## NiCu (Pmmn)
MACE-MPA-0 (machine-learned potential) results
unit cell volume: 45.37 Å³
number of formula units Z: 2